1. YFeCo (#74): r²SCAN + SOC m_orb(Co) for M ∥ b 0.079 Bohr magnetons, mL(Co) with spins along the c direction 0.076 Bohr magnetons
2. Mn4GeSe8 (#216): r²SCAN + SOC orbital moment μL of Mn for spins parallel to the a axis 0.021 Bohr magnetons
3. Mn3Pd4Al (#139): r²SCAN + SOC mL(Pd) with spins along the c direction 0.007 Bohr magnetons, orbital moment μL of Pd for spins parallel to the a axis 0.006 Bohr magnetons
4. Mo3Mn (#223): r²SCAN + SOC orbital moment μL of Mn for spins parallel to the a axis 0.016 Bohr magnetons
5. CoPd2Pt5 (#139): r²SCAN + SOC Co orbital moment for magnetization along [0 1 0.06] 0.014 Bohr magnetons, Pd orbital moment for magnetization along [0 1 0.06] 0.000 Bohr magnetons, orbital moment μL of Co for spins parallel to the a axis 0.023 Bohr magnetons, orbital moment μL of Pd for spins parallel to the a axis 0.003 Bohr magnetons
6. Mn2WGe (#47): r²SCAN + SOC mL(Mn) with spins along the c direction 0.062 Bohr magnetons
7. KCaMoCl6 (#163): r²SCAN + SOC mL(Mo) with spins along the c direction -0.056 Bohr magnetons, Mo orbital moment for magnetization along [1 −1 0] -0.057 Bohr magnetons
8. TiNbFe4 (F-43m): r²SCAN + SOC orbital moment μL of Ti for spins parallel to the a axis -0.021 Bohr magnetons, orbital moment μL of Nb for spins parallel to the a axis -0.008 Bohr magnetons, orbital moment μL of Fe for spins parallel to the a axis 0.039 Bohr magnetons